DFT results

[DFT-r2SCAN] orthorhombic BaAg₂GeS₄ (I222, #23): bulk modulus B0 = 42 GPa
[r2SCAN+rVV10 and r2SCAN] PtSe2O5 (C2/c): strongest infrared line wavenumber = 697 cm^-1, intensity of the strongest infrared line = 1323 km/mol, summed IR intensity ΣI_IR = 3289 km/mol, ωLO,max = 817 cm^-1
[DFT-r2SCAN] Sc(BF4)3 (P63/m): distance between the nearest boron and fluorine atoms = 1.32 angstrom, distance between the nearest scandium and fluorine atoms = 2.11 angstrom
[DFT-r2SCAN] rhombohedral AlTa₃(PO₄)₆ (R3, #146): average Bader volume of Al = 3.2 Å3, average Bader volume of Ta = 8.8 Å3, average Bader volume of P = 2.7 Å3, average Bader volume of O = 16.2 Å3
[DFT-r2SCAN] orthorhombic LaScPtFeZn₄ (Amm2, #38): cell volume per atom = 18 Å3/atom
[DFT-r2SCAN] trigonal Pb₂TeO₆ (P3̄1c, #163): effective mass of electrons in the (001) plane = 0.43 m₀, me* along c = 0.51 m₀
[DFT-r2SCAN] Mg4RhIrSi2 (P-6m2): mean imaginary part of the interband dielectric function from 800 to 2500 nm = 12
[DFT-r2SCAN] trigonal CsCd₂F₆ (P3̄1m, #162): electronic DOS at the Fermi energy = 0.48 per eV per atom
[r2SCAN+U+rVV10] monoclinic CsLiFe₂Br₈ (C2/m, #12): main component Vzz of the EFG tensor at Cs = -6.79 ×10²¹ V/m², quadrupole asymmetry parameter for cesium = 0.86, absolute value of the nuclear quadrupole coupling constant of cesium = 0.563 MHz, highest NQR transition frequency for Cs = 0.111 MHz, main component Vzz of the EFG tensor at Li = 0.033 ×10²¹ V/m², quadrupole asymmetry parameter for lithium = 0.87
[DFT-r2SCAN] monoclinic BaGa₂Ge₂O₈ (P2₁/c, #14), self-localized hole: self-trapping energy = 0.92 eV, Et − Ev = 2.21 eV, distortion energy E_dist = 1.29 eV
[r2SCAN+rVV10] triclinic C₁₄H₁₄Cl₄O (P1̄, #2): energy above hull (E_hull) = 161 meV atom⁻¹, cohesive energy = 4.69 eV per atom, density ρ = 1.75 g/cm³
[DFT-r2SCAN] cubic MgCu₄Ge (F4̄3m, #216): volume-specific absorption cross-section σ_abs/V of a small sphere in H₂O (400–700 nm) = 14 μm²/μm³, volume-specific absorption cross-section σ_abs/V of a small sphere in H₂O (700–1350 nm) = 1.7 μm²/μm³
[DFT-r2SCAN] monoclinic V₃W₂ (C2/m, #12): DOS at the Fermi level (SOC included) = 1.07 per eV per atom, spin-orbit-corrected cohesive energy E_coh = 5.87 eV per atom
[DFT-r2SCAN] monoclinic lithium indium double tungstate (C2/c, #15): elastic tensor component C11 = 168 GPa, elastic tensor component C12 = 57.6 GPa, elastic tensor component C13 = 70.0 GPa, elastic tensor component C22 = 141 GPa, elastic tensor component C23 = 69.4 GPa, elastic tensor component C33 = 232 GPa
[DFT-r2SCAN] hexagonal Hf₃Zr₃GeSb₂ (P6̄2m, #189): distance between the nearest hafnium and germanium atoms = 2.68 angstrom, distance between the nearest hafnium and antimony atoms = 2.90 angstrom, distance between the nearest zirconium and germanium atoms = 3.00 angstrom
[DFT-r2SCAN] tetragonal TaVW₄ (P4/mmm, #123): average Bader volume of Ta = 14.3 Å3, average Bader volume of V = 10.4 Å3, average Bader volume of W = 17.4 Å3